Calculated properties

## β-ZrNCl
HSE06+D3 results
formation energy: -2.07 eV/atom